First-principles data

When BaSnTeO6 (space group No. 149) is calculated with r²SCAN, the unit-cell volume (Z = 1) is 143.0 Å³. When RbCu3O4 (space group No. 123) is calculated with r2SCAN+rVV10, the unit-cell volume is 123.4 Å³ and the number of formula units Z is 1. We ran GGA-PBEsol on Hf2CoAu (space group No. 11) and found that its unit-cell volume is 138.6 Å³ and its number of atoms in the cell is 8. We ran EAM (force field) on Co2Cu (space group No. 140) and found that its unit-cell volume is 145.1 Å³, its number of atoms in the cell is 12 and its volume per atom is 12.09 Å³. When LaZnSn (space group No. 187) is calculated with r²SCAN, the unit-cell volume is 79.29 Å³ and the number of formula units Z is 1. When Zn2STe (space group No. 156) is calculated with vdW-DF-C09, the unit-cell volume is 93.93 Å³, the number of formula units Z is 1 and the volume per atom is 23.48 Å³. We ran DFT-LDA on SnSi3Ge4 (space group No. 156) and found that its unit-cell volume is 179.8 Å³, its number of atoms in the cell is 8 and its volume per atom is 22.47 Å³. When Cs2KRbTe2 (space group No. 115) is calculated with r2SCAN+rVV10, the unit-cell volume is 320.4 Å³ and the number of formula units Z is 1. When Co2Pd2AsP (space group P4mm) is calculated with r²SCAN, the unit-cell volume is 78.48 Å³, the number of formula units Z is 1 and the volume per atom is 13.08 Å³. When Hf3Si4C2Ge5 (space group No. 160) is calculated with DFT-LDA, the unit-cell volume (hexagonal axes, Z = 3) is 758.2 Å³ and the volume per atom is 18.05 Å³. When MoCo5 (space group P-62m) is calculated with EAM (force field), the unit-cell volume (6 atoms) is 71.16 Å³. We ran HSE on Ti2MnB6 (space group No. 166) and found that its unit-cell volume (hexagonal axes, 27 atoms) is 229.5 Å³ and its volume per atom is 8.499 Å³. When AuAs3O8 (space group C2/m) is calculated with SevenNet-0 (machine-learned potential), the unit-cell volume (Z = 2) is 366.2 Å³. When Ni3Ti-type HfPd3 is calculated with r²SCAN, the unit-cell volume is 252.5 Å³ and the number of atoms in the cell is 16. We ran rev-vdW-DF2 on TiMn2S6 (space group No. 164) and found that its unit-cell volume (9 atoms) is 157.9 Å³. We ran r²SCAN on CsY2CuSe4 (space group No. 63) and found that its unit-cell volume (Z = 4) is 876.2 Å³. When InGa4P2Sb3 (space group No. 160) is calculated with HSE12, the unit-cell volume (hexagonal axes) is 789.4 Å³ and the number of formula units Z is 3. When BaLiP (space group P63/mmc) is calculated with PET-OMat-S (machine-learned potential), the unit-cell volume is 155.1 Å³ and the number of formula units Z is 2. When CaCu5-type LaNi5 (space group P6/mmm) is calculated with r2SCAN+D4, the unit-cell volume (6 atoms) is 83.10 Å³. We ran r²SCAN on Pd2In2Sn (space group No. 164) and found that its unit-cell volume is 101.4 Å³ and its number of formula units Z is 1. We ran BEEF-vdW on Pb2CaNAs (space group No. 123) and found that its unit-cell volume is 123.2 Å³ and its number of atoms in the cell is 5. When Ba4SeO3 (space group No. 221) is calculated with GGA-PBE, the unit-cell volume is 211.1 Å³ and the number of formula units Z is 1. When Ag2ZnPbTe4 (space group I-42m) is calculated with GGA-PBEsol, the unit-cell volume is 511.3 Å³, the number of formula units Z is 2 and the volume per atom is 31.95 Å³. When SrCuGa3 (space group No. 107) is calculated with GGA-PBEsol, the unit-cell volume (10 atoms) is 191.8 Å³.